Calculations on muriate of potash (KCl) with SCAN+rVV10 yield a unit-cell volume (8 atoms) of 240.7 Å³.
Calculations on Pr<sub>2</sub>Ni [C2/m] with DFT (r2SCAN) yield a unit-cell volume (Z = 4) of 332.4 Å³.
With r2SCAN+rVV10, we obtain for hafnium(IV) selenite (Hf(SeO<sub>3</sub>)<sub>2</sub>) [C2/m] a unit-cell volume (Z = 2) of 288.2 Å³.
With PET-MAD-S 1.6 (machine-learned potential), we obtain for SnPd2Cu [P4/mmm] a unit-cell volume (4 atoms) of 61.71 Å³.
With r2SCAN+U, we obtain for Cu3Ru4O12 [Im-3] a unit-cell volume (38 atoms) of 398.2 Å³ and a volume per atom of 10.48 Å³.
Calculations on Zr<sub>2</sub>Au [I4/mmm] with DFT (r2SCAN) yield a unit-cell volume of 126.8 Å³ and a number of atoms in the cell of 6.
Calculations on ordered Tl<sub>2</sub>S<sub>0.5</sub>Se<sub>0.5</sub> [C2/m] with r2SCAN+rVV10 yield a unit-cell volume (12 atoms) of 368.7 Å³ and a volume per atom of 30.73 Å³.
With r2SCAN+rVV10, we obtain for Ag<sub>3</sub>PbCl<sub>8</sub> [Cm] a unit-cell volume (24 atoms) of 604.3 Å³ and a volume per atom of 25.18 Å³.
With r2SCAN+rVV10, we obtain for SrPd2Zn3 [P6/mmm] a unit-cell volume of 108.5 Å³ and a number of formula units Z of 1.
Calculations on NiSi<sub>2</sub>S<sub>5</sub> [Pmma] with r2SCAN+rVV10 yield a unit-cell volume of 327.8 Å³ and a number of atoms in the cell of 16.
With r2SCAN+D3(BJ), we obtain for caesium bromide (CsBr) [F-43m] a unit-cell volume of 533.6 Å³, a number of atoms in the cell of 8 and a volume per atom of 66.69 Å³.
With PET-OMat-S (machine-learned potential), we obtain for Li<sub>2</sub>BeSi [F-43m] a unit-cell volume (16 atoms) of 189.7 Å³ and a volume per atom of 11.86 Å³.
Calculations on Ge<sub>7</sub>Si [Amm2] with DFT (r2SCAN) yield a unit-cell volume of 360.3 Å³, a number of formula units Z of 2 and a volume per atom of 22.52 Å³.
With DFT (r2SCAN), we obtain for Na<sub>3</sub>PdH<sub>4</sub> [Pmn2<sub>1</sub>] a unit-cell volume (Z = 2) of 209.3 Å³ and a volume per atom of 13.08 Å³.
With DFT (r2SCAN), we obtain for B2 nickel monoaluminide [Pm-3m] a unit-cell volume of 23.40 Å³ and a number of formula units Z of 1.
With DFT (r2SCAN), we obtain for Ti<sub>6</sub>Bi<sub>2</sub>O [C2/m] a unit-cell volume (18 atoms) of 312.2 Å³ and a volume per atom of 17.35 Å³.